Simulation summary

DFT (LDA) run on TiNi2Zn in P4/mmm finished: volume of the conventional unit cell = 47.75 Å³, number of formula units Z = 1
PBE+U run on Li5V6O12 in P-1 finished: volume of the conventional unit cell = 226.8 Å³, number of atoms in the cell = 23
PET-MAD-S 1.6 (machine-learned potential) run on TiRu2Cu in P4/mmm finished: volume of the conventional unit cell = 54.81 Å³, number of formula units Z = 1
DFT (r2SCAN) run on Ti2CuAl in P4/mmm finished: volume of the conventional unit cell (8 atoms) = 120.6 Å³, volume per atom = 15.07 Å³
DFT (PBEsol) run on LuMn6Se8 in Fm-3m (remark: not the ground state) finished: volume of the conventional unit cell = 1682 Å³, number of atoms in the cell = 60
DFT (r2SCAN) run on Cu3Zn2TaO6 in C2/m finished: volume of the conventional unit cell (Z = 2) = 286.6 Å³, volume per atom = 11.94 Å³
DFT (r2SCAN) run on La3P2S in C2/m finished: volume of the conventional unit cell (Z = 2) = 326.0 Å³, volume per atom = 27.17 Å³
r2SCAN+rVV10 run on C14H12F2O8Zn in C2/c finished: volume of the conventional unit cell (148 atoms) = 1375 Å³, volume per atom = 9.290 Å³
optPBE-vdW run on Li2NbAsO6 in R-3 finished: volume of the conventional unit cell (hexagonal axes, 30 atoms) = 296.9 Å³, volume per atom = 9.898 Å³
r2SCAN+SOC run on Pd4Au2Cu5 in C2/m finished: volume of the conventional unit cell (Z = 2) = 305.5 Å³
DFT (r2SCAN) run on Cd2Sc3Ag in P4/mmm finished: volume of the conventional unit cell (6 atoms) = 127.2 Å³
hybrid DFT (HSE06) run on MgZr2Pd3 in P4/mmm finished: volume of the conventional unit cell (Z = 1) = 107.3 Å³